Q: What does PET-OMat-S (machine-learned potential) give for ScBr2I (P63/mmc)?
A: The volume is 33.6 Å³ per atom.